Calculated properties

Within r2SCAN, the rhombohedral La2Au17 (10-10) surface [R-3m] (remark: perhaps lowered by a distortion) is found to have a surface energy γ of 0.85 J m-2.
Within r2SCAN, the trigonal LaZrNi2Ge2 (0001) surface [P-3m1] (top layer half a layer of La, then Ge) is found to have a surface energy γ of 1.44 J m-2.
Within r2SCAN, the orthorhombic Ag3Au3In (001) surface [Imm2] is found to have a surface energy γ of 0.71 J m-2.
Within r2SCAN, the α-cadmium(II) chromate (010) surface (spin polarisation off) is found to have a surface energy γ of 0.54 J m-2.
Within r2SCAN, the (110) surface of CuSi2N3 [Cmc21] is found to have a surface energy γ of 1.71 J m-2.
Within r2SCAN, the B2 PdIn (111) surface (top layer half a layer of Pd, then In) is found to have a surface energy γ of 1.01 J m-2.
The (100) surface of CaLa2Ni2 [Cmmm] (8.3 Å film) was studied in HISS (remark: doubtful: it includes the strain energy of another functional's geometry), where its surface energy γ equals 0.73 J m-2.
Within r2SCAN, the tetragonal LuNi4As2 (201) surface [P42/mnm] (spin polarisation off) is found to have a surface energy γ of 1.54 J m-2.
Within r²SCAN+rVV10, the orthorhombic ordered Hg0.25Zn0.75Se (110) surface [Pmn21] (top layer Se, then Zn and Se) is found to have a surface energy γ of 0.48 J m-2.
Within r2SCAN, the rhombohedral Ba3Gd4O9 (0001) surface [R32] (top layer Gd, then 3 O) is found to have a surface energy γ of 1.13 J m-2.
the rhombohedral BaW6Br3Cl11 (10-14) surface [R3] was studied in r2SCAN, where its surface energy γ equals 0.18 J m-2.
Within r2SCAN, the hexagonal molybdenum monophosphide (30-31) surface [P-6m2] is found to have a surface energy γ of 2.29 J m-2.